Calculated properties

| Compound | Space group | Functional | Result |
|---|---|---|---|
| monoclinic Ag1 F5 Tc1 | C2/c | r2SCAN | hole mass (at 4° from the normal to the bc plane) 2.7 m_e; hole mass (along b) 9.5 m_e; hole mass (at 4° from c) 26 m_e |
| C12H6O4·2H2O | P-1 | r²SCAN+rVV10 | hole mass (at 12° from the normal to the bc plane) 7.8 m_e; hole mass (at 21° from [1−1−1]) 27 m_e |
| trigonal O8 P3 Rb1 | P-3 | r2SCAN | hole mass (in the ab plane) 4.0 m_e; hole mass (along c) 3.0 m_e |
| monoclinic Li2SeO4·H2O | P2_1 | r2SCAN | hole mass (at 4° from the normal to the bc plane) 16 m_e; hole mass (along b) 27 m_e; hole mass (at 4° from c) 31 m_e |
| C14H13N3O4S2 | P-1 | r²SCAN+rVV10 | hole mass (at 2° from b) 1.3 m_e; hole mass (at 2° from the normal to the bc plane) 20 m_e |
| LiSrBiS3 | P21/m | r2SCAN | hole mass (at 18° from [101]) 0.83 m_e; hole mass (along b) 1.4 m_e; hole mass (at 17° from [10−1]) 3.6 m_e |
| monoclinic Ba1 F12 V2 | C2 | r²SCAN+rVV10 | hole mass (along b) 9.8 m_e; hole mass (along a) 20 m_e |
| monoclinic Mn7 O20 Sr7 | P2/m | r²SCAN+U | hole mass (along b) 0.94 m_e; hole mass (at 17° from the normal to the bc plane) 1.6 m_e; hole mass (at 17° from c) 25 m_e |
| rhombohedral F2 H1 Na1 | R-3m | r2SCAN | hole mass (in the ab plane) 9.1 m_e; hole mass (along c) 3.4 m_e |
| monoclinic Ag1 I4 Sc1 | P2/m | r²SCAN+rVV10 | hole mass (along b) 0.37 m_e; hole mass (at 9° from the normal to the ab plane) 1.3 m_e; hole mass (at 9° from a) 3.0 m_e |
| triclinic P2 Pd1 Rb4 Se8 | P-1 | r²SCAN+rVV10 | hole mass (at 5° from b) 1.4 m_e; hole mass (at 7° from the normal to the ab plane) 2.2 m_e; hole mass (at 7° from the normal to the bc plane) 17 m_e |
| Zn3InAlO6 | R3m | r2SCAN | hole mass (in the ab plane) 1.5 m_e |
| RbK2YV2O8 | P-3m1 | r2SCAN | hole mass (in the ab plane) 3.5 m_e; hole mass (along c) 3.6 m_e |
| NaYTiO4 | Pbcm | r2SCAN | hole mass (along c) 0.69 m_e; hole mass (along b) 2.4 m_e |
| trigonal Cl9 Cu2 K3 | P-3m1 | r2SCAN | hole mass (in the ab plane) 2.1 m_e; hole mass (along c) 3.0 m_e |
| trigonal Ac1 Cs3 O8 Sb2 | P-3m1 | r2SCAN | hole mass (in the ab plane) 8.0 m_e; hole mass (along c) 7.5 m_e |
| orthorhombic Ba1 S3 Sr2 | Immm | r²SCAN+rVV10 | hole mass (along b) 0.59 m_e; hole mass (along c) 1.2 m_e; hole mass (along a) 1.2 m_e |
| Cs4OBrF | P21/m | r²SCAN+rVV10 | hole mass (along b) 6.5 m_e; hole mass (at 18° from the normal to the bc plane) 22 m_e |
| monoclinic Ir1 K3 Li1 O4 | C2/c | r2SCAN | hole mass (at 5° from [101]) 16 m_e; hole mass (along b) 27 m_e |
| monoclinic Ca3 Mo1 O6 | C2/m | r2SCAN | hole mass (at 21° from [101]) 5.8 m_e; hole mass (at 13° from [10−1]) 6.5 m_e; hole mass (along b) 9.2 m_e |
| triclinic Ca2Mg(PO4)2·2H2O | P-1 | r2SCAN | hole mass (at 17° from [10−1]) 2.5 m_e; hole mass (at 15° from b) 3.8 m_e; hole mass (at 5° from [111]) 7.4 m_e |
| Lu2Te4O11 | C2/c | r2SCAN | hole mass (at 3° from c) 1.2 m_e; hole mass (across that direction) 6.4 m_e |
| orthorhombic Bi1 O4 V1 | Cmcm | r2SCAN | hole mass (along c) 0.90 m_e; hole mass (along b) 3.1 m_e; hole mass (along a) 5.4 m_e |
| trigonal ordered W0.75Mo0.25Se1.5S0.5 | P3m1 | r²SCAN+rVV10 | hole mass (in the ab plane) 0.78 m_e; hole mass (along c) 2.7 m_e |